crystal; space group; functional; result
NiHfAsO₆; P4₂nm; r2SCAN+U; "mean Bader basin volume (Ni) 8.0 Å³; mean Bader basin volume (Hf) 9.8 Å³; mean Bader basin volume (As) 5.9 Å³; mean Bader basin volume (O) 11.8 Å³"
La₂Ni₃P; Fmmm; DFT (r2SCAN); "mean Bader basin volume (La) 21.3 Å³; mean Bader basin volume (Ni) 17.2 Å³; mean Bader basin volume (P) 20.8 Å³"
Y₂W₂Si₂C; C2/m; DFT (r2SCAN); "mean Bader basin volume (Y) 14.9 Å³; mean Bader basin volume (W) 18.5 Å³; mean Bader basin volume (Si) 20.9 Å³; mean Bader basin volume (C) 14.5 Å³"
Sr₆IrCu; C2/m; r2SCAN+rVV10; "mean Bader basin volume (Sr) 37.0 Å³; mean Bader basin volume (Ir) 62.7 Å³; mean Bader basin volume (Cu) 54.0 Å³"